Computed values

When K2Ag2GeS4 [Fddd] is calculated with DFT (r2SCAN), the isochoric heat capacity (50 K) is 90.9 J/(mol K), the isochoric heat capacity (100 K) is 146.7 J/(mol K), the isochoric heat capacity (200 K) is 193.5 J/(mol K), the isochoric heat capacity (298 K) is 208.8 J/(mol K), the isochoric heat capacity (600 K) is 220.5 J/(mol K) and the isochoric heat capacity (1000 K) is 223.2 J/(mol K).
When FePdOTe [P4/nmm] is calculated with DFT (r2SCAN), the isochoric heat capacity (50 K) is 32.0 J/(mol K), the isochoric heat capacity (100 K) is 60.0 J/(mol K), the isochoric heat capacity (200 K) is 82.8 J/(mol K), the isochoric heat capacity (298 K) is 90.8 J/(mol K), the isochoric heat capacity (600 K) is 97.2 J/(mol K) and the isochoric heat capacity (1000 K) is 98.8 J/(mol K).